Computed values

compound & symmetry & theory & lowest optical phonon frequency at Γ (imaginary shown as negative) [1/cm] \\
\hline
Pb$_2$IrLiO$_6$ & R3, No. 146 & HSE06 & 106.4 \\